Computed values

ZrMoN2 in P312 by TPSS → volume of the unit cell (12 atoms) 133.8 Å³
ZrPd6Sb in P4/mmm by r²SCAN → unit-cell volume (Z = 1) 129.0 Å³
CsNa2CuO2 in Fmmm by MACE-MPA-0+D3(BJ) (machine-learned potential) → cell volume 420.5 Å³, number of atoms in the cell 24, volume per atom 17.52 Å³
TiMoCN in R3m by BLYP → cell volume V (hexagonal axes, Z = 3) 125.6 Å³
LaAg4Zn2 in I4/mmm by r²SCAN+D3(BJ)-ATM+SOC → unit cell volume 262.8 Å³, number of formula units Z 2, volume per atom 18.77 Å³
In2Al3NAs4 in R3m by GFN1-xTB (tight binding) → cell volume V (hexagonal axes) 648.2 Å³, number of formula units Z 3
KAlHf2O6 in P4/mmm by GGA-PBEsol → unit cell volume 130.4 Å³, number of formula units Z 1
Ni2Ag2In5Bi in P3m1 by r²SCAN+rVV10 → cell volume V (10 atoms) 207.6 Å³, volume per atom 20.76 Å³
HfSeH2 in R-3m by MACE-MPA-0+D3(BJ) (machine-learned potential) → unit cell volume (hexagonal axes) 295.6 Å³, number of atoms in the cell 24
Ti3Ru5RhAl3 in P4mm by GGA-PBE → unit-cell volume (Z = 1) 169.5 Å³
GeSbTe3 in R3m by optB86b-vdW → unit cell volume (hexagonal axes, 15 atoms) 448.2 Å³
Nb2Ni2GeSi in P4mm by MACE-MPA-0 (machine-learned potential) → unit cell volume 85.10 Å³, number of formula units Z 1, volume per atom 14.18 Å³
pyrochlore In2Ir2O7 by r²SCAN+rVV10 → unit cell volume 993.5 Å³, number of atoms in the cell 88, volume per atom 11.29 Å³
FeRh3Al4 in P4/mmm by r²SCAN → cell volume 103.5 Å³, number of formula units Z 1
NiP2SnSe6 in C2 by rev-vdW-DF2 → cell volume (Z = 2) 483.0 Å³
Cs2TiF2I4 in C2/m by GGA-PBEsol → cell volume (18 atoms) 672.9 Å³
Ru2Rh in P-3m1 by GGA-PBEsol → cell volume V (6 atoms) 80.33 Å³
CaN2 in I4/mmm by r²SCAN → unit-cell volume (Z = 2) 75.89 Å³
Ba2Au4ZnGa3 in P-4m2 by r²SCAN → volume of the conventional unit cell (10 atoms) 227.7 Å³
cubic diamond (C) by GGA-PBE → conventional cell volume 46.45 Å³, number of atoms in the cell 8
Zr4Al3Ge in Pmm2 by r²SCAN → volume of the conventional unit cell 157.2 Å³, number of atoms in the cell 8
NaLi2Sb in Fm-3m by HSE06 → unit-cell volume (Z = 4) 313.7 Å³
Nb4Ni3PtSi8 in I-42m by r²SCAN → volume of the unit cell 451.3 Å³, number of formula units Z 2
La3O2S in P-3m1 by r²SCAN → volume of the unit cell (6 atoms) 117.9 Å³, volume per atom 19.66 Å³
SiGe2P4 in P21/m by MACE-MPA-0 (machine-learned potential) → unit cell volume 316.1 Å³, number of formula units Z 2
Hf2GaN in R3m by r²SCAN → cell volume (hexagonal axes, Z = 3) 185.2 Å³
MgNb4VO12 in P1 by r²SCAN+U → unit cell volume 217.6 Å³, number of formula units Z 1, volume per atom 12.09 Å³
Cd5SSe3Te in Imm2 by r²SCAN → unit cell volume 586.2 Å³, number of formula units Z 2
ordered InP0.5As0.5 in Pca21 by r²SCAN → volume of the conventional unit cell (16 atoms) 396.6 Å³
Ag2MnTiF8 in I-4 by PBE+U → volume of the unit cell (24 atoms) 337.9 Å³
NbPd2 in Immm by LDA → volume of the unit cell (6 atoms) 89.51 Å³
Sr2HfZrO6 in Pm by SevenNet-0 (machine-learned potential) → conventional cell volume (10 atoms) 190.7 Å³, volume per atom 19.07 Å³